{"formula": "hexagonal V4PdS8", "sg": "#194", "xc": "DFT-r2SCAN", "Neel temperature [K]": 98, "mean field temperature [K]": 129, "Curie Weiss temperature [K]": 69, "magnon bandwidth [meV]": 111, "fastest magnon speed [km/s]": 27, "slowest magnon speed [km/s]": 19}
{"formula": "orthorhombic HfZnBa2S5", "sg": "#36", "xc": "r2SCAN and r2SCAN+rVV10", "remark": "signs depend on the cell's orientation", "electrons' part of the Pockels coefficient (r51) [pm/V]": 0.37, "electrons' part of the Pockels coefficient (r13) [pm/V]": 0.31, "electrons' part of the Pockels coefficient (r33) [pm/V]": -0.28, "electrons' part of the Pockels coefficient (r23) [pm/V]": -0.16, "electrons' part of the Pockels coefficient (r42) [pm/V]": -0.18}
{"formula": "NiCoS4", "sg": "P2/m", "xc": "r2SCAN+rVV10", "field gradient Vzz (Ni) [×10²¹ V/m²]": 1.50, "field gradient's asymmetry (Ni)": 0.29, "quadrupole coupling size (Ni) [MHz]": 5.86, "highest NQR line (Ni) [MHz]": 2.97, "field gradient Vzz (Co) [×10²¹ V/m²]": 2.71, "field gradient's asymmetry (Co)": 0.13}
{"formula": "orthorhombic Bi2SrS4", "sg": "#62", "xc": "r2SCAN+rVV10", "electron mass (along b) [m_e]": 0.37, "electron mass (along c) [m_e]": 0.91, "electron mass (along a) [m_e]": 6.1}
{"formula": "trigonal TlK6Br8", "sg": "#162", "xc": "r2SCAN+rVV10", "hole mass (in the ab plane) [m_e]": 32}
{"formula": "orthorhombic CuLaBaSe3", "sg": "#62", "case": "at 300 K", "xc": "r2SCAN+rVV10", "median speed (heat carriers along the best direction) [km/s]": 1.4, "median lifetime (heat carriers along the best direction) [ps]": 11}
{"formula": "tetragonal AlPtTi2", "sg": "#123", "xc": "DFT-r2SCAN", "formation energy [eV/atom]": -0.79}
{"formula": "GaAl4P5", "sg": "Imm2", "xc": "r2SCAN+SOC", "undoped conductivity over relaxation time (a, 900 K) [×10¹⁸ per Ω m s]": 0.00011, "undoped conductivity over relaxation time (b, 900 K) [×10¹⁸ per Ω m s]": 9.3e-05, "undoped conductivity over relaxation time (c, 900 K) [×10¹⁸ per Ω m s]": 0.00010}
{"formula": "monoclinic YLuO3(21-1) surface", "sg": "#5", "case": "terminated by 3 O, with 6 O beneath, from the bulk band edges", "xc": "DFT-HSE06", "surface ionization energy [eV]": 6.91}
{"formula": "D024 Pd3Ti", "sg": "#194", "xc": "DFT-r2SCAN", "phonon-limited resistivity at 300 K [μΩ cm]": 36.0}
{"formula": "hexagonal La2O3", "case": "substitutional aluminum impurity at the lanthanum site neighboring an oxygen interstitial", "xc": "DFT-HSE06", "remark": "the host may rearrange around Al_La–O_i(+2); shallow levels aren't counted", "highest stable charge [e]": 2}
{"formula": "RbNbO(AsO4)Cl", "sg": "P4/nmm", "xc": "DFT-r2SCAN", "electron density of states mass [m_e]": 8.7, "effective density of conduction states at 300 K [per cm³]": 6.4e+20, "distance to the next conduction band [eV]": 0.00, "hole mass [m_e]": 2.0, "hole density of states mass [m_e]": 11, "effective density of valence states at 300 K [per cm³]": 8.9e+20}
{"formula": "monoclinic Pd3BaSb2", "sg": "#12", "xc": "DFT-r2SCAN", "field gradient Vzz (Ba) [×10²¹ V/m²]": -5.37, "field gradient's asymmetry (Ba)": 0.08, "quadrupole coupling size (Ba) [MHz]": 30.7, "highest NQR line (Ba) [MHz]": 15.3}
{"formula": "tetragonal Na5As3", "sg": "#123", "xc": "DFT-r2SCAN", "least plasma energy over polarisations [eV]": 0.35, "ratio of the second-greatest to the greatest of the three principal plasma energies": 1, "share of sunlight that a flat surface absorbs [%]": 37, "transmittance of daylight through a film 10 nm thick [%]": 76, "plasmonic quality −ε1/ε2 at 555 nm": 0.10, "reflectance at 555 nm [%]": 63}
{"formula": "alpha-CoI2", "sg": "P-3m1", "xc": "r2SCAN+U+rVV10", "electron mass (in the ab plane) [m_e]": 8.2}
{"formula": "Fm-3m CaO(100) on P63mc ZnO(10-10)", "xc": "r2SCAN+rVV10", "work of separation [J/m²]": 1.28, "shortest distance across [Å]": 2.02, "interface dipole [eV]": -1.86}